Calculated properties

Calculations on Nd on Hg's site in HgZnSe2 in I-42d (in the growth that favours it most) with r²SCAN+rVV10 with HSE06 band edges yield a defect formation energy at the valence band maximum (q = +1) of 0.56 eV and a defect formation energy at the valence band maximum (q = 0) of 1.56 eV.